r²SCAN run on CaNi4As2 (P42/mnm) finished: Im ε_inter at ħω = 0.5 eV = 91, Im ε_inter at ħω = 0.75 eV = 54, Im ε_inter at ħω = 1 eV = 37, Im ε_inter at ħω = 1.25 eV = 27, Im ε_inter at ħω = 1.5 eV = 17, Im ε_inter at ħω = 2 eV = 15
r²SCAN run on Ba2CaAu4Ga3 (P-4m2) finished: distance between the nearest gold and gallium atoms = 2.63 Å, distance between the nearest calcium and gold atoms = 2.91 Å, distance between the nearest barium and gold atoms = 3.48 Å
HSE run on CuMg6CoO8 (P4/mmm) finished: largest absolute integrated magnetization in any Co atomic sphere = 2.60 μB, largest absolute integrated magnetization in any Cu atomic sphere = 0.75 μB
r²SCAN run on CaSnV2O8 (C2/m) finished: square root of the a-axis mean-square displacement of Ca at 298 K = 0.120 Å, root mean square displacement (RMSD) of Ca along the crystallographic b axis at 298 K = 0.128 Å, root-mean-square displacement of calcium along the c axis at 298 K = 0.080 Å, square root of the a-axis mean-square displacement of Sn at 298 K = 0.081 Å, root mean square displacement (RMSD) of Sn along the crystallographic b axis at 298 K = 0.071 Å, root-mean-square displacement of tin along the c axis at 298 K = 0.074 Å
r2SCAN+D3(BJ) run on PN2F5 (P1) finished: V/N = 15.9 Å³/atom
r2SCAN shifted to the HSE06 gap run on Ra3Cr2H12 (P-3m1) finished: n(0) = 1.88, high-frequency relative permittivity = 3.53, RI at 589 nm = 1.92, Δn (long-wavelength limit) = 0.013, birefringence at a wavelength of 589 nm = 0.014, Abbe number V_d = 27
HLE16 run on Al4Si2SeS (Aem2) finished: directionally averaged hole effective mass (harmonic mean) = 0.487 m₀
r²SCAN run on W in contact with α-Ga2O3(0001) finished: interfacial energy = 1.88 J m⁻²
r2SCAN with HSE06 band edges run on CdSbS2Cl (Pnma), Sb_Cd, in the growth that favours it most (remark: further charges may be stable) finished: E_form at the VBM (q = +3) = -1.87 eV, E_form at the VBM (q = +2) = -1.39 eV, E_form at the VBM (q = +1) = -1.01 eV
r²SCAN run on K2SrNb6Cl18 (R-3) finished: K-projected mean phonon frequency = 65 1/cm, Sr-projected mean phonon frequency = 108 1/cm, Nb-projected mean phonon frequency = 213 1/cm, Cl-projected mean phonon frequency = 192 1/cm
r²SCAN run on Y2Sc2Te3Se2S2 (P2/m), (1 0 -1) facet finished: surface ionisation energy = 5.01 eV
r2SCAN with HSE06 band edges run on chalcopyrite AgGaSe2 (I-42d), interstitial Se, in the growth that favours it most finished: energy of defect formation with the Fermi level at the gap centre = 1.64 eV
r²SCAN run on Lu5Y3O12 (I212121), at 600 K finished: intragranular κ_lat along the a axis (grain size 100 nm) = 3.4 W/m·K, b-axis κ_ph within one 100 nm crystallite = 3.3 W/m·K, lattice thermal conductivity along the c axis within a single 100 nm grain = 3.2 W/m·K
r2SCAN+U run on Ca2YMoO6 (C2/m) finished: Mo-site V_zz = 8.48 ×10²¹ V/m², η of the EFG at Mo = 0.15, modulus of the molybdenum nuclear quadrupole coupling e²Qq/h = 4.51 MHz, highest-frequency Mo NQR line = 1.35 MHz
SCAN+rVV10 run on BaSi4O9 (C2) finished: formation energy per atom = -3.17 eV per atom
r2SCAN+U run on KMn3O6 (C2/c) (remark: the magnetic order is undecided) finished: magnetic moment per atom = 1.00 Bohr magnetons per atom